First-principles data

Crystal	Symmetry	Theory	Result
3C-GaP	-	DFT-PBE	cell volume V (Z = 4) 166.7 Å³
Pd2Cu2Sn	C2/m	DFT-r2SCAN	cell volume V (Z = 2) 148.0 Å³
Na3Sr3AsSb2	P-62m	WC	cell volume V (9 atoms) 267.6 Å³; volume per atom 29.73 Å³
MnTiO4	Cmmm	CHGNet 0.3.0 (machine-learned potential)	cell volume V 123.4 Å³; number of atoms in the cell 12
cubic BaZrO3	Pm-3m	rigid-ion Morse (force field)	cell volume V 73.89 Å³; number of atoms in the cell 5; volume per atom 14.78 Å³
NiCu2In4	R-3m	DFT-r2SCAN	cell volume V (hexagonal axes) 403.7 Å³; number of atoms in the cell 21; volume per atom 19.23 Å³
Zr5Mo11TcSbO48	Cm	r2SCAN+rVV10	cell volume V 2008 Å³; number of atoms in the cell 132
SnGe5Se5Te	P3m1	optB88-vdW	cell volume V 303.4 Å³; number of atoms in the cell 12